{"formula": "YMgPd5As2", "sg": "P4/mmm", "xc": "DFT (r2SCAN)", "Re(ε) at 633 nm": -8.3, "ε_2 at 633 nm": 18}
{"formula": "La6CoIn2C", "sg": "R-3", "xc": "DFT (r2SCAN)", "Re(ε) at 633 nm": 4.3, "ε_2 at 633 nm": 19}
{"formula": "Hf3Ni7As4", "sg": "C2/m", "xc": "DFT (r2SCAN)", "Re(ε) at 633 nm": 4.4, "ε_2 at 633 nm": 21}
{"formula": "CoBe", "sg": "Pm-3m", "xc": "DFT (r2SCAN)", "Re(ε) at 633 nm": -0.46, "ε_2 at 633 nm": 17}
{"formula": "Ti2NbGa4", "sg": "I4/mmm", "xc": "DFT (r2SCAN)", "Re(ε) at 633 nm": 7.1, "ε_2 at 633 nm": 19}
{"formula": "Ti2RuIr", "sg": "P4/mmm", "xc": "DFT (r2SCAN)", "Re(ε) at 633 nm": 18, "ε_2 at 633 nm": 24}
{"formula": "SrMg6Zn6", "sg": "Immm", "xc": "DFT (r2SCAN)", "Re(ε) at 633 nm": -26, "ε_2 at 633 nm": 21}
{"formula": "Nb3GaN", "sg": "Cmcm", "xc": "DFT (r2SCAN)", "Re(ε) at 633 nm": 2.5, "ε_2 at 633 nm": 26}
{"formula": "MoRh4Pt4", "sg": "I4/mmm", "xc": "DFT (r2SCAN)", "Re(ε) at 633 nm": -26, "ε_2 at 633 nm": 42}
{"formula": "AgAuSb4", "sg": "P2_1/c", "xc": "r2SCAN+rVV10", "Re(ε) at 633 nm": -9.6, "ε_2 at 633 nm": 31}
{"formula": "CaCu9Sn2", "sg": "P4/mbm", "xc": "DFT (r2SCAN)", "Re(ε) at 633 nm": -7.3, "ε_2 at 633 nm": 24}
{"formula": "Ca4PtAgAu2", "sg": "R-3m", "xc": "DFT (r2SCAN)", "Re(ε) at 633 nm": -4.5, "ε_2 at 633 nm": 15}
{"formula": "La2Pt4CuGe3", "sg": "P-4m2", "xc": "DFT (r2SCAN)", "Re(ε) at 633 nm": 0.99, "ε_2 at 633 nm": 14}
{"formula": "FeCoGaAl", "sg": "I-4m2", "xc": "DFT (r2SCAN)", "Re(ε) at 633 nm": -0.08, "ε_2 at 633 nm": 22}
{"formula": "Zr2Ni4AlSi3", "sg": "P-4m2", "xc": "DFT (r2SCAN)", "Re(ε) at 633 nm": 2.7, "ε_2 at 633 nm": 15}
{"formula": "Pt3Sn2Bi", "sg": "Cmcm", "xc": "DFT (r2SCAN)", "Re(ε) at 633 nm": -12, "ε_2 at 633 nm": 19}
{"formula": "Zr10Si3Sb3", "sg": "P-62m", "xc": "DFT (r2SCAN)", "Re(ε) at 633 nm": 1.0, "ε_2 at 633 nm": 18}
{"formula": "Ca3Rh2Ga4", "sg": "C2/m", "xc": "DFT (r2SCAN)", "Re(ε) at 633 nm": -2.6, "ε_2 at 633 nm": 13}
{"formula": "CaYPdZn", "sg": "Amm2", "xc": "DFT (r2SCAN)", "Re(ε) at 633 nm": -10, "ε_2 at 633 nm": 11}
{"formula": "Rh3Au2Bi8", "sg": "Cmmm", "xc": "r2SCAN+rVV10", "Re(ε) at 633 nm": -4.4, "ε_2 at 633 nm": 24}
{"formula": "La4Rh3Si", "sg": "Pmm2", "xc": "DFT (r2SCAN)", "Re(ε) at 633 nm": -0.03, "ε_2 at 633 nm": 25}
{"formula": "Fe2NiPt3", "sg": "P4/mmm", "xc": "DFT (r2SCAN)", "Re(ε) at 633 nm": -4.5, "ε_2 at 633 nm": 29}
{"formula": "CaPd2In2", "sg": "P21/m", "xc": "DFT (r2SCAN)", "Re(ε) at 633 nm": -6.9, "ε_2 at 633 nm": 13}
{"formula": "Ta3SnB2", "sg": "P6_3/mmc", "xc": "DFT (r2SCAN)", "Re(ε) at 633 nm": 4.4, "ε_2 at 633 nm": 20}
{"formula": "Ba2Cu2Sn", "sg": "C2/c", "xc": "DFT (r2SCAN)", "Re(ε) at 633 nm": -3.0, "ε_2 at 633 nm": 16}
{"formula": "Mg2Cu2In", "sg": "C2/m", "xc": "DFT (r2SCAN)", "Re(ε) at 633 nm": -3.5, "ε_2 at 633 nm": 16}
{"formula": "Mg5RhPt6", "sg": "Immm", "xc": "DFT (r2SCAN)", "Re(ε) at 633 nm": -9.8, "ε_2 at 633 nm": 22}
{"formula": "InBi", "sg": "P4/nmm", "xc": "r2SCAN+rVV10", "Re(ε) at 633 nm": -24, "ε_2 at 633 nm": 48}
{"formula": "ScCl", "sg": "R-3m", "xc": "r2SCAN+rVV10", "Re(ε) at 633 nm": 6.6, "ε_2 at 633 nm": 7.9}
{"formula": "Y5Ag2Si2", "sg": "Cmce", "xc": "DFT (r2SCAN)", "Re(ε) at 633 nm": -0.75, "ε_2 at 633 nm": 15}
{"formula": "YCo3C", "sg": "Pm-3m", "xc": "DFT (r2SCAN)", "Re(ε) at 633 nm": 11, "ε_2 at 633 nm": 24}
{"formula": "beta-Ti3Au", "sg": "Pm-3n", "xc": "DFT (r2SCAN)", "Re(ε) at 633 nm": -16, "ε_2 at 633 nm": 22}